Calculated properties

| formula | symmetry | theory | result |
|---|---|---|---|
| hexagonal NaBaNiH<sub>3</sub> | P6<sub>3</sub>/mmc, hexagonal | r2SCAN | field gradient Vzz (Na) 0.37 ×10²¹ V/m²; field gradient's asymmetry (Na) 0.00; quadrupole coupling size (Na) 0.936 MHz; highest NQR line (Na) 0.468 MHz; field gradient Vzz (Ba) 15.0 ×10²¹ V/m²; field gradient's asymmetry (Ba) 0.00 |
| CuSn4 | I4/mmm | r2SCAN | field gradient Vzz (Cu) -0.23 ×10²¹ V/m²; field gradient's asymmetry (Cu) 0.00; quadrupole coupling size (Cu) 1.23 MHz; highest NQR line (Cu) 0.615 MHz; field gradient Vzz (Sn) 2.82 ×10²¹ V/m²; field gradient's asymmetry (Sn) 0.82 |
| monoclinic CaHPO<sub>3</sub>·H<sub>2</sub>O | P2<sub>1</sub>/c, monoclinic | r²SCAN+rVV10 | field gradient Vzz (Ca) -2.17 ×10²¹ V/m²; field gradient's asymmetry (Ca) 0.50; quadrupole coupling size (Ca) 2.14 MHz; highest NQR line (Ca) 0.447 MHz; field gradient Vzz (P) 1.73 ×10²¹ V/m²; field gradient's asymmetry (P) 0.89 |
| rhombohedral ordered Ga<sub>0.5</sub>Al<sub>0.5</sub>O | R-3m, rhombohedral | r2SCAN | field gradient Vzz (O) 2.91 ×10²¹ V/m²; field gradient's asymmetry (O) 0.00; quadrupole coupling size (O) 1.80 MHz; highest NQR line (O) 0.540 MHz |
| orthorhombic CuMnS<sub>2</sub> | Pmma, orthorhombic | r2SCAN | field gradient Vzz (Cu) 7.04 ×10²¹ V/m²; field gradient's asymmetry (Cu) 0.41; quadrupole coupling size (Cu) 37.4 MHz; highest NQR line (Cu) 19.3 MHz; field gradient Vzz (Mn) -2.58 ×10²¹ V/m²; field gradient's asymmetry (Mn) 0.23 |
| TiNb6V | Cmmm | r2SCAN | field gradient Vzz (Ti) 0.62 ×10²¹ V/m²; field gradient's asymmetry (Ti) 0.53; quadrupole coupling size (Ti) 3.73 MHz; highest NQR line (Ti) 0.775 MHz; field gradient Vzz (V) 1.07 ×10²¹ V/m²; field gradient's asymmetry (V) 0.09 |
| Ti3Mn8In | Cm | r2SCAN | field gradient Vzz (In) 4.08 ×10²¹ V/m²; field gradient's asymmetry (In) 0.80; quadrupole coupling size (In) 76.2 MHz; highest NQR line (In) 12.0 MHz |
| rhombohedral SrCuZnGa | R3m, rhombohedral | r2SCAN | field gradient Vzz (Sr) -6.01 ×10²¹ V/m²; field gradient's asymmetry (Sr) 0.00; quadrupole coupling size (Sr) 44.3 MHz; highest NQR line (Sr) 7.39 MHz; field gradient Vzz (Cu) 5.99 ×10²¹ V/m²; field gradient's asymmetry (Cu) 0.00 |
| tetragonal Mg<sub>2</sub>CdZnO<sub>4</sub> | I-42m, tetragonal | r2SCAN | field gradient Vzz (Zn) -2.73 ×10²¹ V/m²; field gradient's asymmetry (Zn) 0.00; quadrupole coupling size (Zn) 8.04 MHz; highest NQR line (Zn) 2.41 MHz; field gradient Vzz (O) -3.01 ×10²¹ V/m²; field gradient's asymmetry (O) 0.64 |
| triclinic C<sub>18</sub>H<sub>14</sub>CuN<sub>8</sub> | P-1, triclinic | r²SCAN+rVV10 | field gradient Vzz (Cu) -14.0 ×10²¹ V/m²; field gradient's asymmetry (Cu) 0.31; quadrupole coupling size (Cu) 74.2 MHz; highest NQR line (Cu) 37.7 MHz |
| RbLaO2 | R-3m | r2SCAN | field gradient Vzz (Rb) -8.22 ×10²¹ V/m²; field gradient's asymmetry (Rb) 0.00; quadrupole coupling size (Rb) 26.5 MHz; highest NQR line (Rb) 13.3 MHz; field gradient Vzz (La) 19.4 ×10²¹ V/m²; field gradient's asymmetry (La) 0.00 |
| TaNb4W4 | I4/mmm | r2SCAN | field gradient Vzz (Ta) -0.92 ×10²¹ V/m²; field gradient's asymmetry (Ta) 0.00; quadrupole coupling size (Ta) 70.2 MHz; highest NQR line (Ta) 15.1 MHz; field gradient Vzz (Nb) -1.11 ×10²¹ V/m²; field gradient's asymmetry (Nb) 0.21 |